Calculated properties

Crystal  Space group  Functional  Result
LaYTa2O8  P2  PET-OMAD-S (machine-learned potential)  conventional cell volume 157.6 Å³; number of formula units Z 1
Cu2Sn2As2PSb  P1  PET-OMat-S (machine-learned potential)  conventional cell volume (8 atoms) 200.6 Å³
MgRu2Al2  P4/mbm  r²SCAN  conventional cell volume (Z = 2) 145.8 Å³
IrIn  Pm-3m  PET-OMAD-S (machine-learned potential)  conventional cell volume (Z = 1) 33.16 Å³; volume per atom 16.58 Å³
Ti2IrNiGe2  Pmn21  GGA-PBE  conventional cell volume 178.3 Å³; number of atoms in the cell 12; volume per atom 14.86 Å³
Sc3AuGe3  C2/m  r²SCAN  conventional cell volume (Z = 4) 528.9 Å³; volume per atom 18.89 Å³
TaNbW2  F-43m  GGA-PBEsol  conventional cell volume 263.5 Å³; number of atoms in the cell 16; volume per atom 16.47 Å³
tetragonal BiOI  P4/nmm  r²SCAN+D3(BJ)  conventional cell volume (Z = 2) 147.8 Å³
beta-Mo2N  -  GGA-PBEsol  conventional cell volume (12 atoms) 141.2 Å³
VNi2Zn  P4/mmm  GGA-PBEsol  conventional cell volume (Z = 1) 45.83 Å³
KYSe2  R-3m  vdW-DF-C09  conventional cell volume (hexagonal axes, 12 atoms) 337.2 Å³; volume per atom 28.10 Å³
simple cubic Ge  Pm-3m  GFN1-xTB (tight binding)  conventional cell volume 19.81 Å³; number of atoms in the cell 1
V2Fe2O3F9  P1  PBE+U  conventional cell volume (Z = 1) 223.4 Å³
Sr2FeNiO6  P4/mmm  GGA-PBE  conventional cell volume 113.3 Å³; number of atoms in the cell 10
Fe3Ni5Zn2  P4/mmm  GGA-PBE  conventional cell volume (Z = 1) 116.5 Å³; volume per atom 11.65 Å³
NbRuNiCu  P-1  HSE  conventional cell volume 52.50 Å³; number of formula units Z 1; volume per atom 13.12 Å³
Cs2PdH4  I4/mmm  HISS  conventional cell volume 347.3 Å³; number of formula units Z 2
YCoBN  P4/nmm  r²SCAN+rVV10  conventional cell volume (Z = 2) 88.94 Å³
WPt3Cu2  P4/mmm  MS-PBEl  conventional cell volume (Z = 1) 83.07 Å³
perovskite KMgF3  Pm-3m  PET-OMAD-S (machine-learned potential)  conventional cell volume 63.59 Å³; number of atoms in the cell 5; volume per atom 12.72 Å³
Ba2CuAu2  C2/m  r²SCAN  conventional cell volume (Z = 4) 591.0 Å³
LaRu2Sb2  I4/mmm  WC  conventional cell volume (10 atoms) 219.3 Å³; volume per atom 21.93 Å³
NdFe2Ni6Ge3  C2/c  GGA-PBE  conventional cell volume (Z = 4) 644.6 Å³
CuAu-type CuInSe2  -  PET-OMAD-S (machine-learned potential)  conventional cell volume (4 atoms) 96.40 Å³